Calculated properties

Task: estimate the r²SCAN+rVV10 result for N<sub>2</sub>O<sub>7</sub>Pt [I-4].
Answer: unit cell volume 1148 Å³ and number of atoms in the cell 80

Task: estimate the MACE-MPA-0 (machine-learned potential) result for Ba<sub>2</sub>NbO<sub>6</sub>Sn [P4/mmm].
Answer: volume of the unit cell (Z = 1) 148.8 Å³ and volume per atom 14.88 Å³

Task: estimate the r²SCAN+D4 result for Sc2O2ICl [Pmm2].
Answer: unit-cell volume (6 atoms) 125.4 Å³ and volume per atom 20.90 Å³

Q: What does PBE give for MgMnN<sub>3</sub>Zn [Cc]?
A: The cell volume is 282.6 Å³, the number of atoms in the cell is 24 and the volume per atom is 11.77 Å³.

Task: estimate the r2SCAN result for Na2UGeO6 [P42/m].
Answer: cell volume V (20 atoms) 279.8 Å³

Task: estimate the PBEsol result for Pd4PtGe [P-6m2].
Answer: unit cell volume 88.85 Å³ and number of atoms in the cell 6

Q: What does r2SCAN give for B<sub>6</sub>Sc<sub>5</sub> [R-3m]?
A: The volume of the unit cell (hexagonal axes) is 418.8 Å³, the number of formula units Z is 3 and the volume per atom is 12.69 Å³.

Q: What does PBEsol give for SnTi<sub>3</sub> [Pm-3n]?
A: The cell volume (8 atoms) is 138.7 Å³.

Task: estimate the r2SCAN result for W3Ir [Pm-3n].
Answer: volume of the conventional unit cell (Z = 2) 124.2 Å³ and volume per atom 15.53 Å³

Q: What does r2SCAN give for InPd<sub>2</sub>Tm<sub>2</sub> [P4/mbm]?
A: The volume of the unit cell (10 atoms) is 210.5 Å³.

Q: What does SevenNet-0 (machine-learned potential) give for HIOSr [P6<sub>3</sub>mc]?
A: The unit cell volume is 187.7 Å³, the number of atoms in the cell is 8 and the volume per atom is 23.46 Å³.

Task: estimate the PET-OMAD-S (machine-learned potential) result for In<sub>2</sub>Ta<sub>3</sub>Ti<sub>3</sub> [I4mm].
Answer: volume of the unit cell (Z = 2) 287.7 Å³

Q: What does PET-OMat-S (machine-learned potential) give for AuCuIn<sub>2</sub>Ni<sub>2</sub> [Cmmm]?
A: The unit-cell volume (12 atoms) is 212.5 Å³.

Task: estimate the r²SCAN+U+rVV10 result for cobaltosic oxide (Co<sub>3</sub>O<sub>4</sub>) [C2/m].
Answer: volume of the unit cell (Z = 2) 156.7 Å³ and volume per atom 11.19 Å³

Task: estimate the PBEsol result for Al<sub>3</sub>Cu<sub>3</sub>Ir<sub>2</sub> [P-6m2].
Answer: volume of the conventional unit cell (8 atoms) 114.7 Å³ and volume per atom 14.34 Å³

Q: What does PBE give for Hf<sub>3</sub>NbO<sub>8</sub> [Pmm2]?
A: The conventional cell volume is 133.5 Å³ and the number of atoms in the cell is 12.

Task: estimate the r2SCAN result for In<sub>2</sub>Na<sub>2</sub>S<sub>6</sub>Si [Cc].
Answer: volume of the conventional unit cell 1111 Å³ and number of formula units Z 4

Task: estimate the r2SCAN result for CdLi<sub>2</sub>O<sub>4</sub>Si [Pmn2<sub>1</sub>].
Answer: unit cell volume 174.7 Å³, number of atoms in the cell 16 and volume per atom 10.92 Å³

Q: What does PBE give for Hf<sub>2</sub>MgO<sub>6</sub>Zn [R3]?
A: The volume of the unit cell (hexagonal axes) is 351.5 Å³ and the number of formula units Z is 3.

Q: What does r²SCAN+rVV10 give for AgAs<sub>3</sub>H<sub>2</sub>O<sub>9</sub> [P-1]?
A: The conventional cell volume (30 atoms) is 346.2 Å³ and the volume per atom is 11.54 Å³.

Task: estimate the MACE-MPA-0 (machine-learned potential) result for Pb2TiRuO6 [I4/m].
Answer: volume of the unit cell (20 atoms) 253.2 Å³

Task: estimate the HSE12s result for Al<sub>2</sub>C<sub>4</sub>Ti<sub>5</sub>V [P3m1].
Answer: volume of the unit cell (Z = 1) 145.0 Å³

Task: estimate the rVV10 result for Re<sub>2</sub>S<sub>2</sub>Se<sub>4</sub>W [Cm].
Answer: unit cell volume 367.8 Å³ and number of formula units Z 2

Task: estimate the PET-OMat-S (machine-learned potential) result for AgF<sub>3</sub>Hg [Pm-3m].
Answer: cell volume 93.61 Å³ and number of atoms in the cell 5